{"compound": "monoclinic TlPb2Cl2F5", "space_group": "C2/m, #12", "method": "r2SCAN+rVV10", "calculated density [g/cc]": 7.28, "formation energy with respect to competing phases [meV/atom]": 175, "cohesive energy per atom [eV atom⁻¹]": 3.47}